Calculated properties

| compound | space group | functional | remark | result |
|---|---|---|---|---|
| SnZnTe₂ | P6₃mc | GGA-PBE | - | unit cell volume 299.8 Å³; number of formula units Z 2 |
| CsLi₂Bi | Pmmn | HSEsol | - | unit-cell volume 258.7 Å³; number of formula units Z 2 |
| ZrTa₃Ga₂ | Fmm2 | r²SCAN | - | unit-cell volume 419.5 Å³; number of formula units Z 4 |
| Ta₄Co₇RuAl₄ | P4̄3m | GGA-PBEsol | - | volume of the conventional unit cell (16 atoms) 207.6 Å³ |
| ordered Rb₀.₂₅Na₀.₇₅ | Fm3̄m | PET-OMat-S (machine-learned potential) | - | cell volume V (16 atoms) 776.2 Å³ |
| LaPtAuGa₂ | P4/nmm | r²SCAN | - | volume of the unit cell (10 atoms) 201.9 Å³ |
| dysprosium orthovanadate | P6₂22 | GGA-PBEsol | - | volume of the conventional unit cell (Z = 3) 280.8 Å³; volume per atom 15.60 Å³ |
| RhPd2 | I4/mmm | r²SCAN | - | unit cell volume (6 atoms) 88.32 Å³; volume per atom 14.72 Å³ |
| AgSb₂ | P2₁/c | MACE-MPA-0 (machine-learned potential) | - | volume of the unit cell (Z = 4) 368.0 Å³; volume per atom 30.67 Å³ |
| trigonal tellurium | P3₂21 | PET-OMat-S (machine-learned potential) | doubtful: it relaxed to a cell whose proportions differ from the given one's by over 8% | conventional cell volume 105.5 Å³; number of atoms in the cell 3 |
| HfMoN | Pm | PET-OMat-S (machine-learned potential) | - | volume of the conventional unit cell 163.8 Å³; number of formula units Z 4 |
| Ti₈Al₂C₃N₃ | P3m1 | PET-OMat-S (machine-learned potential) | - | cell volume 188.6 Å³; number of atoms in the cell 16; volume per atom 11.78 Å³ |
| YTiBr₆ | Fm3̄m | SevenNet-l3i5 (machine-learned potential) | - | volume of the conventional unit cell 1254 Å³; number of atoms in the cell 32; volume per atom 39.17 Å³ |
| Pt₅CdSi | P4/mmm | LDA+SOC | - | cell volume V 107.9 Å³; number of atoms in the cell 7 |
| NaMgCoH₆ | F4̄3m | GGA-PBE | - | unit-cell volume (36 atoms) 290.2 Å³ |
| Ni₅BiIn₉ | P31m | r2SCAN+rVV10 | - | cell volume V (Z = 1) 293.9 Å³ |
| YAgSn₂ | I4/mcm | r²SCAN | - | unit-cell volume (Z = 4) 378.2 Å³; volume per atom 23.64 Å³ |
| ZrAuGa | F4̄3m | GGA-PBEsol | - | unit-cell volume (12 atoms) 241.2 Å³; volume per atom 20.10 Å³ |
| SrCaPrSbO₆ | P1̄ | r²SCAN | - | unit cell volume 288.8 Å³; number of formula units Z 2; volume per atom 14.44 Å³ |
| PrBi7Sn6O24 | P1 | r²SCAN | - | cell volume 541.9 Å³; number of atoms in the cell 38 |
| SrBaBr₂ | R3̄m | GGA-PBEsol | - | cell volume (hexagonal axes) 539.8 Å³; number of formula units Z 3 |
| CsAgCdS₂ | I4̄m2 | SevenNet-0 (machine-learned potential) | - | volume of the conventional unit cell 277.9 Å³; number of formula units Z 2 |
| SnSi5N8 | F-43m | GGA-PBEsol | - | unit cell volume 508.7 Å³; number of formula units Z 4 |
| Sr₅GeAs₂ | I4̄ | r²SCAN | - | unit cell volume (Z = 16) 4412 Å³; volume per atom 34.47 Å³ |